DFT results

| Formula | Symmetry | Theory | Result |
|---|---|---|---|
| BaCa | Pmma | r²SCAN | unscreened intraband plasma energy 1.63 eV; lowest principal unscreened plasma frequency 1.14 eV; lowest plasmon energy 4.23 eV; width of the transparent region above the plasmon frequency 0.00 eV; localised surface plasmon Q factor (−ε1/ε2) for 633 nm light 0.30; solar absorptivity of the opaque material 47 % |
| CoRuS2 | P-4m2 | r2SCAN+rVV10 | unscreened intraband plasma energy 3.58 eV; lowest principal unscreened plasma frequency 1.20 eV; lowest plasmon energy 21.98 eV; solar absorptivity of the opaque material 56 %; visible light transmission (VLT) through a 10 nm film 24 %; bandwidth of hyperbolic dispersion 0.91 eV |
| MgRuSi2 | Cmcm | r²SCAN | unscreened intraband plasma energy 2.25 eV; lowest principal unscreened plasma frequency 2.06 eV; lowest plasmon energy 19.76 eV; solar absorptivity of the opaque material 53 %; visible light transmission (VLT) through a 10 nm film 28 %; bandwidth of hyperbolic dispersion 0.00 eV |
| Sr3Au4As2 | C2/m | r2SCAN+rVV10 | unscreened intraband plasma energy 3.55 eV; lowest principal unscreened plasma frequency 0.63 eV; lowest plasmon energy 12.12 eV; solar absorptivity of the opaque material 56 %; visible light transmission (VLT) through a 10 nm film 28 %; bandwidth of hyperbolic dispersion 0.71 eV |
| ZrFe4Ga | F-43m | r²SCAN | unscreened intraband plasma energy 3.25 eV; lowest plasmon energy 16.20 eV; solar absorptivity of the opaque material 40 %; visible light transmission (VLT) through a 10 nm film 21 %; mean ε2 over 800–2500 nm (interband only, no Drude term) 52 |
| Mn4AuGaC2 | P-6m2 | r²SCAN | unscreened intraband plasma energy 1.59 eV; lowest principal unscreened plasma frequency 1.52 eV; lowest plasmon energy 12.91 eV; solar absorptivity of the opaque material 42 %; visible light transmission (VLT) through a 10 nm film 21 %; bandwidth of hyperbolic dispersion 0.00 eV |
| Ca2ScRh5Ge2 | P4/mbm | r²SCAN | unscreened intraband plasma energy 3.62 eV; lowest principal unscreened plasma frequency 2.87 eV; lowest plasmon energy 12.28 eV; localised surface plasmon Q factor (−ε1/ε2) for 633 nm light 0.16; solar absorptivity of the opaque material 44 %; visible light transmission (VLT) through a 10 nm film 36 % |
| Cs7O | P-6m2 | r²SCAN | unscreened intraband plasma energy 1.64 eV; lowest plasmon energy 2.20 eV; width of the transparent region above the plasmon frequency 10.02 eV; localised surface plasmon Q factor (−ε1/ε2) for 633 nm light 0.67; solar absorptivity of the opaque material 51 %; visible light transmission (VLT) through a 10 nm film 93 % |